compound, symmetry, system, measured, method, remark, low-frequency dielectric constant
FeO4Sb, Cmmm, -, -, r2SCAN+U and HSE06, -, 14.8
AlMg2NaS4, I-42m, +2.4% biaxial strain in the (100) plane, -, GGA-PBEsol, -, 7.0
O2Si, C222, -, O2Si (amorphous): static permittivity 3.78 (298 K), r²SCAN, -, 3.3
La2Ti2O7, C2/m, -, "La2Ti2O7 (P21): static permittivity 47 (ceramic, at 7.8 GHz)", GGA-PBEsol, -, 12.8
CaTi2O4-type Cr2MgO4, -, -, "Cr2MgO4 (spinel, Fd-3m): static permittivity 10", r2SCAN+U and HSE06, -, 15.9
O2SYb2, P-3m1, -, -, PBEsol+U, -, 14.4
scheelite-type MoO4Sr, -, -, "static permittivity 9.49 (ceramic, microwave frequency)", GGA-PBEsol, -, 9.8
FeAl2TeO8, Cmmm, -, -, r2SCAN+U and HSE06, -, 13.1
Sn2S3, P21/m, -, -, r2SCAN and r2SCAN+rVV10, -, 29.0
AcAgOSe, P4/nmm, +1% biaxial strain in the (110) plane, -, GGA-PBEsol, doubtful, 20.6
FHO3S, P2_12_12_1, -, -, r2SCAN and r2SCAN+rVV10, -, 3.5
ordered Al0.5Ga0.5N, P-4m2, 3 + 3 superlattice, -, GGA-PBEsol, -, 9.4
Sr2TaN3, Cmc21, -, -, r²SCAN, -, 10.6
Br7RbSc2, Cmmm, -, -, r2SCAN+D3(BJ)-ATM, -, 15.2
Ga4AlP5, R3m, -, -, GGA-PBEsol, -, 12.2
GeIn2S4, Pnma, -, -, r²SCAN, -, 16.6